First-principles data

Calculations on cesium tetrafluoroarsenate(III) (space group No. 4) with DFT-r2SCAN yield a mean Bader effective charge Q<sub>B</sub> of Cs of 0.94 e, a mean Bader effective charge Q<sub>B</sub> of As of 2.04 e and a mean Bader effective charge Q<sub>B</sub> of F of -0.75 e.
With DFT-r2SCAN, we obtain for AuV<sub>2</sub>Ti (space group No. 40) a mean Bader effective charge Q<sub>B</sub> of Ti of 1.13 e, a mean Bader effective charge Q<sub>B</sub> of V of 0.52 e and a mean Bader effective charge Q<sub>B</sub> of Au of -2.17 e.